compound  symmetry  case  functional  remark  binding energy (BE) of one additional N atom [eV]  relaxation volume of one N interstitial [Å^3]
Sc3Cu2Ga  Fd-3m, cubic  nitrogen interstitial defect  r²SCAN  in a cell of 24 atoms  4.58  -0.3